## olivine-type EuNaGeO$_4$
r2SCAN meta-GGA results
effective hole mass parallel to b: 1.2 m_e
hole effective mass along the c axis: 4.8 m_e
hole effective mass along [100]: 14 m_e

## La8Cu7NbO24 [Pm-3m]
r2SCAN+U results
maximum local moment m$_{max}$: 0.85 μB
net magnetization: 0.03 T
unsigned degree of spin polarisation at E$_F$: 3 %